Calculations on C15 TaV2 (biaxially strained by +2% in the (001) plane) with PET-OMAD-S (machine-learned potential) yield an energy relative to the unstrained structure of 7.691 meV per atom and an avg. in-plane stress (+ = tension) of 4.104 GPa.